DFT results

compound; symmetry; functional; result
PbAlOsO6; P312; DFT (r2SCAN); conventional cell volume (Z = 1) 114.9 Å³
trigonal RhSi₂O(PO₄)₃; P321; DFT (r2SCAN); "volume of the unit cell 500.1 Å³; number of formula units Z 2; volume per atom 13.16 Å³"